Calculated properties

According to r2SCAN, monoclinic ordered AuIn<sub>0.75</sub>Ga<sub>0.25</sub> (P2/c, #13) has a number of electrons in occupied 4s states per Ga atom of 1.4, a gallium 4s band centre (filled states only, Fermi level at zero) of -5.90 eV, a number of electrons in occupied 4p states per Ga atom of 2.0 and a gallium 4p band centre (filled states only, Fermi level at zero) of -4.02 eV. According to HSE06, orthorhombic Ca<sub>2</sub>C<sub>3</sub> (Pnnm, #58) has a theoretical smallest direct gap of 2.715 eV and a hole effective mass m<sub>h</sub>* harmonically averaged over directions of 1.300 mₑ. According to PBEsol, hexagonal KZnP (P6<sub>3</sub>/mmc, #194) has a lowest ω<sub>opt</sub>(Γ) (< 0 if imaginary) of 57.58 cm-1 and a lattice thermal conductivity parallel to c (300 K) of 2.327 W m⁻¹ K⁻¹. At the GFN1-xTB (tight binding) level, tetragonal B<sub>2</sub>PAs (P-4m2, #115) (+1.5% biaxial strain in the (100) plane) shows an E<sub>strain</sub> of 6.613 meV per atom and a mean biaxial stress (tension positive) of 5.497 GPa. At the r²SCAN + spin-orbit coupling level, holes in K3SiTe3 (C2/m) shows a maximum PF/τ at 300 K of 3.9 ×10¹⁰ W/(m K² s), a maximum PF/τ at 600 K of 7.8 ×10¹⁰ W/(m K² s) and a maximum PF/τ at 900 K of 9.5 ×10¹⁰ W/(m K² s). According to r²SCAN with HSE06 band edges, the point defect La<sub>Ca</sub> in monoclinic ordered CaSe<sub>0.2</sub>S<sub>0.8</sub> (C2/m, #12) (site 2a at 0 0 0) has a donor level (0/+) above E<sub>v</sub> of 3.18 eV and a donor level (0/+) below E<sub>c</sub> of 0.05 eV. According to HSE06, the point defect Si<sub>P</sub> in chalcopyrite MgSiP<sub>2</sub> has a donor level (0/+) above E<sub>v</sub> of 0.62 eV, a donor level (0/+) below E<sub>c</sub> of 1.38 eV, an acceptor level (-/0) above E<sub>v</sub> of 1.22 eV and an acceptor level (-/0) below E<sub>c</sub> of 0.78 eV. According to r²SCAN+U+rVV10, triclinic C<sub>6</sub>H<sub>20</sub>CuMnO<sub>16</sub> (P-1, #2) has a Curie temperature (Tc) of 0.68 K, a mean-field ordering temperature of 1.0 K, a Θ<sub>CW</sub> of -0.47 K, a magnon band width of 0.67 meV, a spin-wave exchange stiffness D of 1.1 meV Å² and an exchange stiffness constant of 0.00 pJ/m. At the r2SCAN level, orthorhombic SrCa<sub>2</sub>Pt<sub>2</sub> (Cmc2<sub>1</sub>, #36) shows a Sr-site V<sub>zz</sub> of 5.41 ×10²¹ V/m², a η of the EFG at Sr of 0.14, a size of the Sr NMR quadrupolar coupling C<sub>Q</sub> of 39.9 MHz and a position of the highest-frequency peak in the strontium NQR spectrum of 6.64 MHz. According to r2SCAN, cubic Zr<sub>6</sub>Tl<sub>2</sub>H (Fm-3m, #225) has a real permittivity ε′ at 633 nm of -1.9 and an imaginary part of the dielectric constant at a wavelength of 633 nm of 20. At the PBEsol level, Na2PbSiSe4 (I-42m) (remark: without LO-TO splitting) shows a maximum zone-center phonon frequency (no LO-TO splitting) of 396 cm-1. At the r²SCAN+rVV10 level, orthorhombic BaAgAuSe<sub>2</sub> (Cmme, #67) shows a m*<sub>DOS</sub> (electrons) of 1.0 mₑ, an effective density of states in the conduction band at 300 K of 2.7e+19 per cm³, a CB1–CB2 separation of 0.08 eV, an effective mass of holes of 0.36 mₑ, a DOS effective mass m*<sub>DOS</sub> (holes) of 0.47 mₑ and an effective valence band density of states (300 K) of 8.1e+18 per cm³.